Calculated properties

a-Hf0.8Ba0.2O1.8 on top of InP; dielectric-dependent PBE0 (remark: a learned potential made the glass; this method failed its lab check); computed Eg (insulator) 6.157 eV
a-Y2O3 on top of 4H-SiC; dielectric-dependent PBE0 (remark: a learned potential made the glass); computed Eg (insulator) 5.46 eV
a-Al2Si2O7 on top of 1L-MoS2; dielectric-dependent PBE0 (remark: a learned potential made the glass; this method failed its lab check); computed Eg (insulator) 8.554 eV
amorphous Hf0.6Zr0.4O2 on InGaAs2; dielectric-dependent PBE0 (remark: a learned potential made the glass; this method failed its lab check); computed Eg (insulator) 5.797 eV
a-In0.6Hf0.4O1.7 on top of GaN; dielectric-dependent PBE0 (remark: a learned potential made the glass); computed Eg (insulator) 3.769 eV
a-Hf0.8Si0.2O1.71N0.19 on top of GaN; dielectric-dependent PBE0 (remark: a learned potential made the glass); computed Eg (insulator) 5.801 eV
a-Ti0.8B0.2O1.38N0.35 on top of GaN; dielectric-dependent PBE0 (remark: a learned potential made the glass); computed Eg (insulator) 3.975 eV
a-Al0.8Zr0.2O1.6 on top of Ge7Sn; dielectric-dependent PBE0 (remark: a learned potential made the glass; this method failed its lab check); computed Eg (insulator) 6.919 eV
amorphous La0.8B0.2O1.5 on 4H-SiC; dielectric-dependent PBE0 (remark: a learned potential made the glass); computed Eg (insulator) 5.64 eV